DFT (r2SCAN) gives CsPbTeF in P-6m2 a calculated density of 6.14 g/cm^3, an energy above the convex hull of competing phases of 98 meV atom⁻¹ and an energy of cohesion of 3.24 eV per atom.